Simulation summary

Formula & Space group & Theory & ΔE_f [eV/atom] & observed \\
\hline
KF & Fm-3m & revTPSS & -2.67 & formation enthalpy = -567.3 kJ/mol, or -2.94 eV/atom (298 K) \\